First-principles data

| Crystal | Symmetry | Method | Result |
|---|---|---|---|
| Zn5CdS3Te3 | #156 | r²SCAN | unit cell volume 298.8 Å³; number of formula units Z 1 |
| AgTa5 | #12 | r²SCAN | volume of the unit cell 215.0 Å³; number of atoms in the cell 12; volume per atom 17.92 Å³ |
| Al4Ga3InN6P2 | #8 | r²SCAN | conventional cell volume 431.0 Å³; number of formula units Z 2 |
| ordered Hf0.5Zr0.5 | #166 | SevenNet-l3i5 (machine-learned potential) | volume of the conventional unit cell (hexagonal axes, 6 atoms) 137.8 Å³ |
| Al6CoGe2 | #174 | PBEsol | cell volume V 145.7 Å³; number of formula units Z 1; volume per atom 16.18 Å³ |
| Na2SrGeBr6 | R3 | PBEsol | unit cell volume (hexagonal axes, 30 atoms) 929.6 Å³ |
| L12 Zn3Ti | #221 | SevenNet-l3i5 (machine-learned potential) | conventional cell volume (4 atoms) 60.49 Å³ |
| IrGeAs3 | #4 | r²SCAN | unit-cell volume (10 atoms) 189.8 Å³ |